| formula | symmetry | system | method | remark | result |
|---|---|---|---|---|---|
| Pt5SnGe | P4/mmm | - | r2SCAN | - | energy above hull (E$_{hull}$) 0.0 meV/atom; cohesive energy 5.50 eV per atom; DOS at E$_F$ 0.12 per eV per atom; γ$_{bare}$ 2.03 mJ/(mol K²); theoretical density 16.91 g/cm³; SOC-corrected formation energy -0.373 eV per atom |
| defect chalcopyrite CdAl$_2$S$_4$ | - | - | PET-OMAD-S (machine-learned potential) | - | lowest zone-center optical phonon frequency (negative if imaginary) 85.99 1/cm; average linear CTE at 300 K 7.702 10⁻⁶/K; macroscopic Grüneisen parameter at 300 K 0.579; molar heat capacity at constant pressure and 300 K 151.90 J/(mol K); S(298.15 K) 191.73 J/(mol K) |
| Ni3SnSe4 | Amm2 | - | PBEsol+DMFT | - | γ$_{el}$ 34.216 mJ/(mol K²) |
| Y$_4$SnSb$_2$Se | P2/m | - | r2SCAN+rVV10 | - | energy above hull (E$_{hull}$) 21 meV/atom; cohesive energy 5.08 eV per atom; DOS at E$_F$ 0.15 per eV per atom; γ$_{bare}$ 2.72 mJ/(mol K²); theoretical density 5.85 g/cm³; SOC-corrected formation energy -1.440 eV per atom |
| Pt4CoAl5 | P4/mmm | +4.5% shear strain between [001] and [100] | PBEsol+DMFT | - | γ$_{el}$ 13.27 mJ/(mol K²) |
| LaYIrO$_5$ | P4/m | - | PET-OMat, harmonic, at constant volume, on a structure that the potential relaxed and DFT didn't | - | harmonic phonon heat capacity at 298 K calculated with a machine-learned potential 164.0 J/(mol K) |
| HfZrTiPd$_4$As$_4$ | Pm | - | r2SCAN | - | C$_V$ at 50 K 86 J/(mol K); C$_V$ at 100 K 183 J/(mol K); C$_V$ at 200 K 244 J/(mol K); C$_V$ at 298 K 260 J/(mol K); C$_V$ at 600 K 271 J/(mol K); C$_V$ at 1000 K 273 J/(mol K) |
| YCr$_2$O$_6$ | P$\bar{3}$1m | - | PBEsol+DMFT | - | γ$_{el}$ 100.80 mJ/(mol K²) |
| NiO$_2$ | Fm$\bar{3}$m | - | PBEsol+DMFT | - | γ$_{el}$ 8.028 mJ/(mol K²) |
| MgZrAu$_4$ | C2/m | - | r2SCAN | - | energy above hull (E$_{hull}$) 30 meV/atom; cohesive energy 4.10 eV per atom; DOS at E$_F$ 0.35 per eV per atom; γ$_{bare}$ 4.98 mJ/(mol K²); theoretical density 13.73 g/cm³; SOC-corrected formation energy -0.608 eV per atom |
| ordered Zr$_{0.75}$Ti$_{1.25}$N | Imm2 | - | PBEsol+DMFT | - | γ$_{el}$ 3.909 mJ/(mol K²) |
| Ni$_2$MnSi | Fm$\bar{3}$m | - | r2SCAN | - | energy above hull (E$_{hull}$) 74 meV/atom; cohesive energy 4.74 eV per atom; DOS at E$_F$ 0.50 per eV per atom; γ$_{bare}$ 4.72 mJ/(mol K²); theoretical density 7.33 g/cm³ |
| Y$_2$CuAg$_3$ | P4mm | - | r2SCAN | - | energy above hull (E$_{hull}$) 44 meV/atom; cohesive energy 3.71 eV per atom; DOS at E$_F$ 0.38 per eV per atom; γ$_{bare}$ 5.34 mJ/(mol K²); theoretical density 7.69 g/cm³ |
| Ba$_4$Au$_3$Ge$_{20}$ | Pm$\bar{3}$n | element: Ba | a learned potential, harmonic, at constant volume, without any electrons' part, on a structure that the potential relaxed and DFT didn't | - | harmonic phonon heat capacity at 298 K calculated with a machine-learned potential 640 J/(mol K) |
| Sc2ZrFe9 | R-3m | - | r2SCAN | - | energy above hull (E$_{hull}$) 46 meV/atom; cohesive energy 4.75 eV per atom; DOS at E$_F$ 0.54 per eV per atom; γ$_{bare}$ 15.4 mJ/(mol K²); theoretical density 6.67 g/cm³ |
| TaAs$_2$ | P$\bar{1}$ | - | PBEsol | - | average linear CTE at 300 K 6.642 10⁻⁶/K; macroscopic Grüneisen parameter at 300 K 1.323; molar heat capacity at constant pressure and 300 K 70.50 J/(mol K); S(298.15 K) 91.14 J/(mol K) |
| (H$_3$O)BF$_4$ | P$\bar{1}$ | - | r2SCAN+rVV10 | - | C$_V$ at 50 K 27.9 J/(mol K); C$_V$ at 100 K 55.8 J/(mol K); C$_V$ at 200 K 93.6 J/(mol K); C$_V$ at 298 K 120.6 J/(mol K); C$_V$ at 600 K 164.7 J/(mol K); C$_V$ at 1000 K 189.0 J/(mol K) |
| BaGaF$_6$ | R$\bar{3}$m | - | r2SCAN | - | energy above hull (E$_{hull}$) 96 meV/atom; cohesive energy 4.27 eV per atom; DOS at E$_F$ 0.57 per eV per atom; γ$_{bare}$ 10.72 mJ/(mol K²); theoretical density 4.72 g/cm³ |
| MgLa$_2$FeSe$_5$S | P1 | - | PBEsol+DMFT | - | γ$_{el}$ 50.96 mJ/(mol K²) |
| CoPd4Au | Pmmm | - | r2SCAN | - | energy above hull (E$_{hull}$) 30 meV/atom; cohesive energy 4.11 eV per atom; DOS at E$_F$ 0.67 per eV per atom; γ$_{bare}$ 9.48 mJ/(mol K²); theoretical density 12.65 g/cm³; SOC-corrected formation energy -0.026 eV per atom |
| La5Co2Al2 | Pbam | - | r2SCAN | - | energy above hull (E$_{hull}$) 46 meV/atom; cohesive energy 4.24 eV per atom; DOS at E$_F$ 0.63 per eV per atom; γ$_{bare}$ 13.32 mJ/(mol K²); theoretical density 6.26 g/cm³ |
| Y$_2$MgIr$_2$ | C2/c | - | r2SCAN | - | energy above hull (E$_{hull}$) 28 meV/atom; cohesive energy 5.61 eV per atom; DOS at E$_F$ 0.36 per eV per atom; γ$_{bare}$ 4.25 mJ/(mol K²); theoretical density 9.17 g/cm³; SOC-corrected formation energy -0.759 eV per atom |
| ZrNbMn$_2$ | P4/mmm | (110) facet, 6.5 Å slab | PBEsol+DMFT | - | γ$_{el}$ 47.36 mJ/(mol K²) |
| amorphous Ge10Te60Se30 | - | - | r2SCAN+rVV10 | a learned potential made the glass | vibrational contribution to the entropy at 300 K 5.77 k_B per atom; zero point energy E$_{ZP}$ 20.3 meV/atom |